DFT results

compound & symmetry & system & functional & remark & result \\
\hline
tetragonal BaLuCuFeO$_{5}$ & No. 99 & - & r2SCAN+U & - & energy above hull (E$_{hull}$) 5 meV/atom; calculated density 7.43 g/cc \\
hexagonal La(0001)/cubic GeTe(111) interface & - & - & r2SCAN+rVV10 & this method failed a lab check: work of separation & ideal work of separation (W$_{sep}$) 2.21 J m-2 \\
tetragonal GaRuO$_{4}$ & No. 109 & start: r²SCAN & G₀W₀@r2SCAN & - & CBM exchange splitting ΔE$_{ex}$ (G₀W₀/r²SCAN) 0.00 eV; energy separation between the spin-up and spin-down valence band maxima in single-shot GW starting from r2SCAN 0.00 eV \\
tetragonal La$_{2}$MgAg$_{4}$Ga$_{3}$ & No. 115 & - & DFT (r2SCAN) & - & n(Ga 4s) per atom summed over filled states 1.4; centre of gravity of the occupied Ga 4s states with respect to the Fermi energy -6.31 eV; n(Ga 4p) per atom summed over filled states 2.6; centre of gravity of the occupied Ga 4p states with respect to the Fermi energy -2.11 eV \\
monoclinic V$_{2}$W$_{6}$Al & No. 12 & - & DFT (r2SCAN) & - & ΔH$_{f}$ -0.03 eV per atom \\
orthorhombic Be$_{2}$PN$_{3}$ & No. 36 & Be$_{\mathrm{i}}$ center, at the chemical potential limit most favorable to the defect & r2SCAN with HSE06 band edges & - & formation energy in the +2 charge state with the Fermi level at the valence band maximum -2.22 eV; formation energy in the +1 charge state with the Fermi level at the valence band maximum 2.51 eV; formation energy in the 0 charge state with the Fermi level at the valence band maximum 6.29 eV; formation energy in the -1 charge state with the Fermi level at the valence band maximum 11.96 eV \\
monoclinic Ca$_{2}$AuGe$_{2}$ & No. 12 & - & optB88-vdW & doubtful: it includes the strain energy of another functional's geometry & ΔH$_{f}$ -0.74 eV per atom \\
tetragonal VMn$_{2}$Sn & No. 123 & - & DFT (PBEsol) & doubtful & ΔH$_{f}$ 0.02 eV per atom \\
CaY2Se4 & P2/m & - & r2SCAN+SOC & - & valence-band Δ$_{SO}$ 0.40 eV; VB spin splitting 0.00 meV; coefficient α of the SOC-induced valence-band spin splitting 0.00 eV Å; energy separation of the spin-split conduction bands 0.00 meV; conduction-band spin-splitting constant α 0.00 eV Å \\
Ag2Ga2S3Te & C2 & Pb substituting for Ga, 1 in 8 & DFT (PBEsol) & doubtful: the moment doesn't fit the electron count, so bands are partly filled on this k-mesh & cell spin magnetic moment 0.884 μB; maximum spin magnetic moment on a single atom 0.122 μB \\
TbRuB2 & Pnma & - & DFT (r2SCAN) & - & abs(C$_{Q}$) for B 0.259 MHz; highest B NQR frequency 0.146 MHz \\
rhombohedral Al7 Au3 Tb1 & R$\bar{3}$c & - & DFT (r2SCAN) & - & plasma frequency ω$_{p}$ 3.56 eV; RMS Fermi velocity 7.01 ×10⁵ m/s; figure of merit ρ$_{0λ}$ 28.5 ×10⁻¹⁶ Ω m²; lowest Drude plasma frequency 2.13 eV; largest principal plasma frequency 4.10 eV; figure of merit ρλ along the optimal transport axis 22.2 ×10⁻¹⁶ Ω m² \\